First-principles data

| Compound | Symmetry | Functional | Remark | Result |
|---|---|---|---|---|
| HfPdNiAl | F-43m | LDA | - | unit cell volume (16 atoms) 232.6 Å³ |
| ReTaAs3 | Cm | GGA-PBEsol | - | unit-cell volume 346.1 Å³; number of atoms in the cell 20 |
| Cs2LuRe(CN)6 | Fm-3m | r²SCAN | - | volume of the unit cell 1315 Å³; number of formula units Z 4 |
| SrAl | Cmcm | r2SCAN+D3(BJ) | - | cell volume (Z = 4) 266.5 Å³; volume per atom 33.31 Å³ |
| monoclinic Au2CdSiSeS2Te | #8 | LDA | doubtful: it relaxed to a cell whose proportions differ from the given one's by over 8% | conventional cell volume (16 atoms) 362.5 Å³ |
| SnSiO4 | P321 | LDA | - | cell volume V 230.3 Å³; number of atoms in the cell 12 |
| trigonal Mg3ZnSn2O8 | #164 | r²SCAN | - | unit cell volume 168.0 Å³; number of formula units Z 1 |
| cubic KTaO3 | #221 | PET-OMAD-S+D3(BJ) (machine-learned potential) | - | volume of the conventional unit cell 62.31 Å³; number of atoms in the cell 5 |
| orthorhombic Tl3(BH4)Cl2 | #38 | vdW-DF-cx | - | cell volume V (Z = 2) 384.2 Å³ |
| InGaSeTe | P3m1 | MACE-MPA-0+D3(BJ) (machine-learned potential) | - | conventional cell volume 238.3 Å³; number of atoms in the cell 8; volume per atom 29.79 Å³ |
| tetragonal Mn2Au3Ni3 | #115 | MACE-MPA-0 (machine-learned potential) | - | volume of the conventional unit cell 115.6 Å³; number of formula units Z 1; volume per atom 14.45 Å³ |
| GaAlPSb | P3m1 | GGA-PBEsol | - | volume of the unit cell 96.91 Å³; number of atoms in the cell 4 |